Computed values

Calculations on Eu(OH)F in C2/m with r²SCAN yield an energy above the convex hull of 94 meV per atom, an E_coh per atom of 4.73 eV atom⁻¹ and a crystallographic density Dx of 5.63 g cm⁻³.
Calculations on RbK₂TaSe₄ in I4̄2m with r2SCAN+rVV10 yield an energy above the convex hull of 25 meV per atom, an E_coh per atom of 4.03 eV atom⁻¹, a crystallographic density Dx of 4.22 g cm⁻³ and a SOC-corrected formation energy of -1.298 eV atom⁻¹.